[r²SCAN] hexagonal VCr₂S₃ in #193: total spin moment = 0.00 μB/formula unit
[HSE] triclinic Sc₂NiO₅ in #2 (remark: the magnetic order is undecided): magnetic moment per formula unit = 1.00 μB
[r2SCAN+U] monoclinic V₈In₇SbO₂₈ in #5 (remark: the magnetic order is undecided): net moment = 0.00 μB/formula unit
[r2SCAN+rVV10] orthorhombic LiCs₂AsS₄ in #70: net magnetic moment = 0.00 μB/formula unit
[GGA-PBEsol] cubic Pt₃Mo in #221: total magnetic moment = 1.70 μB per formula unit
[r²SCAN] Al3TiO5N in P1: magnetic moment = 0.00 μB/formula unit
[OFR2] MgFeO2 in I41/amd (remark: other calculations of this phase find no net moment): total magnetic moment per formula unit = 4.0 μB
[r²SCAN] monoclinic UCe₂Li₃S₆ in #12: magnetic moment = 0.00 μB per formula unit
[GGA-PBEsol] tetragonal Mn₂HoSi₂ in #139 (remark: other calculations of this phase find no net moment): magnetic moment = 7.21 μB/formula unit
[SCAN] rhombohedral Ir₂Sr₆LiNaO₁₂ in #155: net moment per formula unit = 0.00 μB
[GGA-PBEsol] Fe2TaIn in Fm-3m: net magnetic moment = 0.00 μB/formula unit
[r²SCAN] trigonal TiScN in #156: total magnetic moment per formula unit = 0.34 μ_B
[GGA-PBE] tetragonal Zn₈PtV₃ in #123 (remark: not the ground state; doubtful): magnetic moment = 0.22 μB per formula unit
[HSE] trigonal Co₂CdO₃ in #156 (remark: not the ground state): net magnetic moment = 6.0 μB/formula unit
[r²SCAN] orthorhombic ScMg₄O₄N in #59: magnetic moment = 0.00 μB per formula unit
[r2SCAN+rVV10] trigonal CrTeBr in #156: magnetic moment = 3.0 μB/formula unit
[r²SCAN] triclinic PdBi₃Ge₆O₁₈ in #1 (remark: the magnetic order is undecided): magnetic moment = 1.00 μB/formula unit
[r2SCAN+rVV10] trigonal Zn₄SrTe₅ in #156: total magnetic moment = 0.00 μB/formula unit
[r2SCAN+U] orthorhombic gadolinium orthoferrite (remark: in its own antiferromagnetic order): total magnetic moment = 0.00 μB/formula unit
[r2SCAN+U] monoclinic calcium ferrate(IV): magnetic moment per formula unit = 4.0 μB
[HSEsol] monoclinic AlGa₃N₄ in #11: magnetic moment = 0.00 μB per formula unit
[r2SCAN+D4] trigonal BiGeTe₃ in #162: total magnetic moment per formula unit = 0.00 μB
[r2SCAN+rVV10] Sc2TiSnO6 in P-1: net magnetic moment = 0.00 μB per formula unit
[LAK] NdMn2Si2 in I4/mmm (remark: other calculations of this phase find no net moment): net magnetic moment = 7.60 μB/formula unit
[r²SCAN] Nb2VB6 in P6/mmm: net moment = 0.00 μB/formula unit
[r²SCAN] cubic AlRu₂Si in #225: magnetic moment = 0.00 μB per formula unit
[PBEsol+SOC] rhombohedral VBiCl₆ in #148 (remark: another spin order may be lower): magnetic moment = 1.98 μB per formula unit
[HISS] ScSbCr2O6 in R3 (remark: not the ground state): total magnetic moment = 6.0 μB/formula unit
[optB88-vdW] trigonal PtCoIr₂Si₂ in #156 (remark: another spin order may be lower): magnetic moment per formula unit = 0.91 μB
[GGA-PBE] orthorhombic scandia in #60: total spin moment per formula unit = 0.00 μB
[r²SCAN] orthorhombic InTi₃Hf₂ in #26: net magnetic moment = 0.00 μB per formula unit
[r²SCAN] orthorhombic Zn₃PdTi₂ in #65: total spin moment per formula unit = 1.3 μB